compound & space group & system & method & remark & result \\
\hline
LaTiAsO$_{2}$ & #63 & T = 600 K & r2SCAN meta-GGA & metallic, and in good metals electrons carry most of the heat; the lattice part leaves out scattering by electrons, so may be too high & a-axis κ$_{ph}$ within one 100 nm crystallite 3.0 W/(m K); b-axis κ$_{ph}$ within one 100 nm crystallite 2.5 W/(m K); lattice thermal conductivity κ$_{L}$ of an individual 100 nm crystallite along the c axis 2.7 W/(m K) \\
CaAuGa & #12 & - & LDA (VWN) & - & electronic DOS in a window of about ±0.2 eV centered on the Fermi energy 0.498 states/eV per atom \\